formula	method	result
film of Sr3SnO(100) (Pm-3m) on MgS(100) (Fm-3m)	r2SCAN+rVV10	minimum distance across the interface d_min 2.17 Å; interface dipole -0.07 eV
film of TaN(10-10) (P-6m2) on Ca4P2O(001) (I4/mmm)	r2SCAN+rVV10	minimum distance across the interface d_min 2.43 Å; interface dipole 2.78 eV
I4mm Pb2ZrTiO6(100) [perovskite (110)] on I-42d ZnCN2(100)	r2SCAN+rVV10	minimum distance across the interface d_min 1.92 Å
film of TaB2(0001) (P6/mmm) on AlGaAs2(112) (P-4m2) [zincblende (110)]	r2SCAN+rVV10	minimum distance across the interface d_min 2.53 Å; interface dipole 0.693 eV
film of PtTe(0001) (R-3m) on NaCl(100) (Fm-3m)	r2SCAN+rVV10	minimum distance across the interface d_min 3.44 Å; interface dipole 0.13 eV
film of Ba2Nb5O9(001) (P4/mmm) on ScAlN2(110) (Pmc21) [wurtzite (10-10)]	r2SCAN+rVV10	minimum distance across the interface d_min 1.91 Å; interface dipole 0.61 eV
film of FeNi3(100) (Pm-3m) on Ba2ZrS4(001) (I4/mmm)	r2SCAN+rVV10	minimum distance across the interface d_min 2.30 Å; interface dipole 2.32 eV
film of Hf(10-10) (P63/mmc) on 4H SiC(10-10)	r2SCAN+rVV10	minimum distance across the interface d_min 2.26 Å; interface dipole -0.980 eV